{"compound": "Fe8CoNi", "space_group": "P3m1", "method": "GGA-PBEsol", "remark": "another spin order may be lower", "total magnetic moment [μB/formula unit]": 2.78}
{"compound": "HfRu3B", "space_group": "Pm-3m", "method": "GGA-PBE", "total magnetic moment [μB/formula unit]": 0.00}
{"compound": "MgGa2Te4", "space_group": "Pc", "method": "r2SCAN+rVV10", "total magnetic moment [μB/formula unit]": 0.00}
{"compound": "GaTlCl₄", "space_group": "Pnma", "method": "r²SCAN", "total magnetic moment [μB/formula unit]": 0.00}
{"compound": "BiSbF₈", "space_group": "P2₁/m", "method": "r2SCAN+D4", "total magnetic moment [μB/formula unit]": 0.00}
{"compound": "Nd₁₁As₁₂Se₁₁", "space_group": "Pm", "method": "r2SCAN+rVV10", "remark": "4f moments left out", "total magnetic moment [μB/formula unit]": 0.00}
{"compound": "AuCo₈", "space_group": "I4/mmm", "method": "HSE", "total magnetic moment [μB/formula unit]": 15.18}
{"compound": "beta-AlCaF₅", "method": "r²SCAN", "total magnetic moment [μB/formula unit]": 0.00}